Computed values

Task: estimate the r2SCAN+U+rVV10 shifted to the HSE06 gap result for monoclinic Co(AsF3)2(AsF6)2 [P2_1/c, monoclinic].
Answer: refractive index (589 nm, 32° from c) 1.51, index of refraction along b at a wavelength of 589 nm 1.51 and refractive index for 589 nm light polarised at an angle of 11° to the a-axis 1.52

Task: estimate the r2SCAN shifted to the HSE06 gap result for T′-phase Nd2CuO4.
Answer: zero-frequency electronic refractive index 2.25, high-frequency dielectric constant 5.08, refractive index at a wavelength of 589 nm 2.43, long-wavelength Δn 0.431, optical birefringence at 589 nm 0.638 and energy at which direct absorption first reaches 1 per micrometre 3.13 eV

Task: estimate the DFT (PBEsol) result for trigonal Sc2InGaO6 [P-3m1, trigonal].
Answer: mean atomic volume 12.1 Å3/atom

Q: What does DFT (r2SCAN) give for CeNiPN [P4/nmm]?
A: The minimum P–N interatomic distance is 1.72 Å, the minimum Ni–P interatomic distance is 2.22 Å and the minimum Ce–N interatomic distance is 2.41 Å.

Q: What does hybrid DFT (HSE06) give for hexagonal Zr2GaN [P6_3/mmc, hexagonal]?
A: The crystallographic density Dx is 6.91 g/cc and the energy relative to the most stable decomposition products is 40 meV per atom.

Q: What does DFT (r2SCAN) give for monoclinic Ti4VFe [C2/m, monoclinic]?
A: The electric field gradient Vzz at V is -1.39 ×10²¹ V/m², the V quadrupolar asymmetry parameter ηQ is 0.79, the magnitude of e²qQ/h at the V site is 1.75 MHz, the frequency of the uppermost V NQR line is 0.350 MHz, the electric field gradient Vzz at Fe is 1.62 ×10²¹ V/m² and the Fe quadrupolar asymmetry parameter ηQ is 0.15.

Q: What does DFT (PBEsol) give for tetragonal CaMgBi [I4/mmm, tetragonal]?
A: The c33 is 84.51 GPa, the c44 is 19.14 GPa, the Poisson's ratio νH in the Hill approximation is 0.241, the longitudinal wave velocity of the polycrystalline aggregate is 3.696 km s⁻¹, the transverse elastic wave velocity in the polycrystal is 2.160 km s⁻¹ and the Debye temperature (elastic) is 236.1 K.

Q: What does hybrid DFT (HSE06) give for the triclinic C20H32CdN4O6S2 (110) surface [P-1, triclinic] (terminated by OH2 over OH2 and CH, from the bulk band edges)?
A: The surface electron affinity χ is 2.63 eV.